Simulation summary

Mn3Ti5O16 (space group Cm) by r2SCAN+U => distance to the convex hull 97 meV atom⁻¹, mass per unit volume 4.20 g/cm3